First-principles data

According to r²SCAN, LiRbF3 (P21/c, monoclinic) has a n(Rb 4p) per atom summed over filled states of 6.0, an occupied Rb 4p band centre relative to the VBM of -6.97 eV, a n(F 2p) per atom summed over filled states of 5.6 and an occupied F 2p band centre relative to the VBM of -1.35 eV.

At the r²SCAN level, Ag2K2TeO6 (C2/m, monoclinic) shows a n(K 3p) per atom summed over filled states of 6.0, an occupied K 3p band centre relative to the VBM of -12.56 eV, a n(Ag 4d) per atom summed over filled states of 9.5, an occupied Ag 4d band centre relative to the VBM of -3.04 eV, a n(Te 5s) per atom summed over filled states of 0.7 and an occupied Te 5s band centre relative to the VBM of -9.61 eV.